At the r²SCAN level, tetragonal intermetallic PtIn2 (I4/mcm) shows a density of states within about 0.2 eV of the Fermi level of 0.374 states/eV per atom.